crystal; symmetry; functional; result
WMo2Ni3Pd3; Pmmn; r2SCAN; "modulus of elasticity in shear 87 GPa; elastic modulus (E) 235 GPa"
RbCl5; Cm; r2SCAN+rVV10 shifted to the HSE06 gap; "long-wavelength index of refraction 1.86; ion-clamped dielectric constant 3.46; refractive index at a wavelength of 589 nm 1.94; Δn (long-wavelength limit) 0.623; birefringence (λ = 589 nm) 0.747; Abbe number 14"